Compound  Space group  System  Functional  γ_surf [J m-2]
lead copper oxide PbCuO2  Imma, No. 74  (120) surface  DFT (r2SCAN)  0.7